Calculated properties

Calculations on the CrTa/amorphous ZrO2 interface with r²SCAN (remark: a learned potential made the glass) yield a vacuum WF of the gate electrode with the dielectric removed of 4.08 eV and an unrelaxed work of separation of 3.51 J m⁻².

With PET-MAD-S 1.6 (machine-learned potential), we obtain for Mo4GaGeC2 (P-6m2, #187) (-3% uniaxial strain along [0001]) a cell volume per atom of 13.2 A^3/atom.

Calculations on an orthorhombic Sr2PdO3 (001)/orthorhombic Ag3PSe4 (010) junction with r2SCAN+rVV10 with HSE06 band edges yield a barrier height for holes going from Sr2PdO3 to Ag3PSe4 of 0.480 eV and a barrier height for electrons going from Ag3PSe4 to Sr2PdO3 of 1.18 eV.

Calculations on podlesnoite (BaCa2(CO3)2F2) (at 300 K) with r²SCAN yield an a-axis phonon thermal conductivity κ_ph of 2.0 W/(m K), a lattice thermal conductivity along the b axis of 1.8 W/(m K) and a κ_ph ∥ c of 2.2 W/(m K).